Simulation summary

Crystal & Symmetry & Method & Electron density-of-states effective mass [mₑ] & Conduction band effective density of states N$_c$ at 300 K [cm⁻³] & E$_{CB2}$ − E$_{CB1}$ [eV] & Effective hole mass [mₑ] & Hole DOS effective mass [mₑ] & Effective valence band density of states (300 K) [cm⁻³] \\
\hline
Na₃MnH₈ & I4̄2m & r²SCAN & 1.1 & 3e+19 & 2.02 & 7.6 & 15 & 1.5e+21 \\